| Crystal | Space group | Functional | Electronic heat capacity coefficient γ [mJ/(mol K²)] |
|---|---|---|---|
| Mo4Rh | R-3m | PBEsol+DMFT | 14.380 |